Calculated properties

Q: What does PBEsol give for PdIrGe (P6_3/mmc, #194)?
A: The volume of the unit cell is 85.98 Å³, the number of atoms in the cell is 6 and the volume per atom is 14.33 Å³.